When Y₃HgS (space group Pnma) is calculated with r²SCAN, the unit cell volume (20 atoms) is 516.0 Å³ and the volume per atom is 25.80 Å³.
We ran LDA on In (space group Im-3m) and found that its conventional cell volume (2 atoms) is 50.16 Å³ and its volume per atom is 25.08 Å³.
When Ga2Al3P5 (space group Cm) is calculated with PBEsol, the unit-cell volume is 406.5 Å³ and the number of atoms in the cell is 20.
We ran MACE-MPA-0 (machine-learned potential) on NbTi3O8 (space group Pmm2) and found that its unit cell volume is 217.1 Å³, its number of formula units Z is 1 and its volume per atom is 18.09 Å³.
We ran r²SCAN on NiPd₂Pt₂ (space group P4/mmm) and found that its volume of the unit cell is 142.9 Å³ and its number of atoms in the cell is 10.
We ran r²SCAN on ScPdSn2 (space group I4/mmm) and found that its cell volume is 332.6 Å³ and its number of atoms in the cell is 16.
When Pt₂V₂S₇Te (space group P3m1) is calculated with PBE+D3(BJ), the cell volume V (12 atoms) is 210.7 Å³ and the volume per atom is 17.56 Å³.
We ran PET-MAD-S 1.6 (machine-learned potential) on RbKP6 (space group P4/mcc) and found that its unit cell volume is 522.1 Å³, its number of formula units Z is 2 and its volume per atom is 32.63 Å³.